Within r2SCAN, MnO6Sr2Ta [No. 87] is found to have a max. atomic moment of 3.22 μ_B, a μ0M of 0.00 T and an energetic preference for ferromagnetism over the lowest-lying alternative ordering of -9 meV per magnetic atom.
AsIIn4Te4 [No. 25] was studied in PBE, where its average volume per atom equals 37.7 A^3/atom.
Within B3LYP, zinc-blende ZnS [No. 216] (at 12 GPa) is found to have a calculated electronic band gap of 4.22 eV. Experimentally, ZnS (cubic, F-43m) at ambient pressure has a band gap of 3.8 eV (single crystal).
yttrium oxide hydroxide (YO(OH)) [No. 31] was studied in r²SCAN+rVV10, where its formation energy ΔEcp relative to the most competing phases equals 44 meV/atom.
Within LDA, O6Rb2UZr [No. 225] is found to have a static dielectric constant κ of 24.7.
Within HSE06, Li2AlCrO4 [R-3m] is found to have a calculated Eg^dir of 5.17 eV and a density ρ of 3.88 g/cm^3.
KLiO8Ti4 [No. 216] was studied in r2SCAN (remark: doubtful: it includes the strain energy of another functional's geometry), where its ΔHf equals -2.93 eV per atom.
MnO5Sr4 [No. 160] was studied in r²SCAN+U, where its ΔHf equals -2.76 eV per atom.